Calculated properties

wurtzite zinc(II) oxide (space group #186), n-type conduction; HSE06 + spin-orbit coupling; S (600 K, doping 1e+18 cm⁻³) -406 μV/K; S (600 K, doping 1e+19 cm⁻³) -216 μV/K; S (600 K, doping 1e+20 cm⁻³) -72 μV/K
SrCuCrTe3 (space group P21/m); HSE; calculated band gap 0.54 eV